First-principles data

Task: estimate the r2SCAN meta-GGA result for YNb3Fe8 (space group P3m1).
Answer: states at the Fermi level 0.77 per eV per atom

Q: What does r2SCAN meta-GGA give for Ni6RhPt (space group #123)?
A: The states at the Fermi level is 1.17 per eV per atom.